| Compound | Space group | Theory | Result |
|---|---|---|---|
| Ba2MgPt | R3m | r2SCAN+rVV10 | elastic constant C<sub>11</sub> 37.3 GPa; elastic constant C<sub>12</sub> 28.2 GPa; elastic constant C<sub>13</sub> 7.9 GPa; elastic constant C<sub>33</sub> 21.6 GPa; elastic constant C<sub>44</sub> 4.1 GPa; elastic constant C<sub>14</sub> 1.7 GPa |
| CeCuSi | P6<sub>3</sub>/mmc, #194 | r²SCAN | elastic constant C<sub>11</sub> 163 GPa; elastic constant C<sub>12</sub> 33.9 GPa; elastic constant C<sub>13</sub> 51.8 GPa; elastic constant C<sub>33</sub> 118 GPa; elastic constant C<sub>44</sub> 50.7 GPa |
| TlPbAs3S6 | Fdd2 | r²SCAN | elastic constant C<sub>11</sub> 35.6 GPa; elastic constant C<sub>12</sub> 17.9 GPa; elastic constant C<sub>13</sub> 9.2 GPa; elastic constant C<sub>22</sub> 27.8 GPa; elastic constant C<sub>23</sub> 8.6 GPa; elastic constant C<sub>33</sub> 32.2 GPa |
| Ca<sub>5</sub>Zn<sub>2</sub>Al | I4/mcm, #140 | r²SCAN | elastic constant C<sub>11</sub> 47.7 GPa; elastic constant C<sub>12</sub> 22.5 GPa; elastic constant C<sub>13</sub> 25.8 GPa; elastic constant C<sub>33</sub> 37.2 GPa; elastic constant C<sub>44</sub> 23.9 GPa; elastic constant C<sub>66</sub> 21.0 GPa |